Computed values

Compound & Symmetry & Case & Theory & Direction-averaged surface stress (tensile positive) [N/m] \\
\hline
CePt(001) & Cmcm & terminated by CePt over CePt & r2SCAN & 1.3 \\
Cu3TaTe4 & P-43m & (110) surface, ending in half a plane of Cu2Te2 over CuTaTe2 & r²SCAN+rVV10 & 0.1 \\
CaMg$_2$Pt(011) & Pnma & terminated by CaMg over Pt & r2SCAN & 0.3 \\
Cu$_2$CdGeSe$_2$S$_2$(100) & C2 & terminated by a half-occupied layer of Cu over SeS & r2SCAN & 0.0 \\
MnP-type FeAs & Pnma & (101) surface, ending in As over Fe2As & r2SCAN & 1.1 \\
B2 barium selenide(211) & - & terminated by BaSe over BaSe & r²SCAN+rVV10 & 0.6 \\